{"formula": "Ca3Ni4In4 intermetallic", "sg": "I-43m", "xc": "r2SCAN", "ΔEf [eV per atom]": -0.4}
{"formula": "MgCr2Ge4O12", "sg": "C2", "xc": "r2SCAN+U", "ΔEf [eV per atom]": -2.1}
{"formula": "CsAgCu2I4 (cesium silver copper iodide)", "sg": "I222", "xc": "r2SCAN+rVV10", "ΔEf [eV per atom]": -0.5}
{"formula": "HfGe2", "sg": "P6/mmm", "xc": "vdW-DF3-opt2", "ΔEf [eV per atom]": 0.0}
{"formula": "Ba2MnS4", "sg": "I4/mmm", "xc": "r2SCAN+rVV10", "ΔEf [eV per atom]": -1.7}
{"formula": "CdZn3Be2SeS3Te2", "sg": "P1", "xc": "PBEsol", "ΔEf [eV per atom]": -0.6}
{"formula": "AgCd2AlSe4 (silver cadmium aluminum selenide)", "sg": "I-42m", "xc": "rSCAN", "remark": "doubtful: it includes the strain energy of another functional's geometry", "ΔEf [eV per atom]": -0.7}
{"formula": "Mg2Rh2Si", "sg": "P4/mbm", "xc": "r2SCAN", "ΔEf [eV per atom]": -0.7}
{"formula": "BeMg2ZnS4 (beryllium magnesium zinc sulfide)", "sg": "P-42m", "xc": "LDA", "ΔEf [eV per atom]": -1.2}
{"formula": "CuLaAsO", "sg": "P4/nmm", "xc": "r2SCAN", "ΔEf [eV per atom]": -1.9}
{"formula": "WPt3", "sg": "Pmmn", "xc": "r2SCAN", "ΔEf [eV per atom]": -0.3}
{"formula": "K2ZnSb (potassium zinc antimonide)", "sg": "R3m", "xc": "r2SCAN", "ΔEf [eV per atom]": -0.4}